{"compound": "Au4ZnIn", "space_group": "Imma", "method": "r2SCAN", "principal component of the electric field gradient at the zinc site [×10²¹ V/m²]": 6.10, "asymmetry parameter η of the Zn EFG tensor": 0.44, "absolute value of the nuclear quadrupole coupling constant of zinc [MHz]": 18.0, "position of the highest-frequency peak in the zinc NQR spectrum [MHz]": 5.21, "principal component of the electric field gradient at the indium site [×10²¹ V/m²]": 8.45, "asymmetry parameter η of the In EFG tensor": 0.34}
{"compound": "Sr3CdPdO6", "space_group": "R-3c", "method": "r2SCAN", "principal component of the electric field gradient at the strontium site [×10²¹ V/m²]": -4.83, "asymmetry parameter η of the Sr EFG tensor": 0.55, "absolute value of the nuclear quadrupole coupling constant of strontium [MHz]": 35.6, "position of the highest-frequency peak in the strontium NQR spectrum [MHz]": 5.78, "principal component of the electric field gradient at the cadmium site [×10²¹ V/m²]": -9.92, "asymmetry parameter η of the Cd EFG tensor": 0.00}
{"compound": "tetragonal Zr6MoAu", "space_group": "I4/mmm, tetragonal", "method": "r2SCAN", "principal component of the electric field gradient at the molybdenum site [×10²¹ V/m²]": -8.08, "asymmetry parameter η of the Mo EFG tensor": 0.00, "absolute value of the nuclear quadrupole coupling constant of molybdenum [MHz]": 4.30, "position of the highest-frequency peak in the molybdenum NQR spectrum [MHz]": 1.29}
{"compound": "LiTl3F4", "space_group": "Pmn21", "method": "r2SCAN", "principal component of the electric field gradient at the lithium site [×10²¹ V/m²]": 0.066, "asymmetry parameter η of the Li EFG tensor": 0.65, "absolute value of the nuclear quadrupole coupling constant of lithium [MHz]": 0.064, "position of the highest-frequency peak in the lithium NQR spectrum [MHz]": 0.034}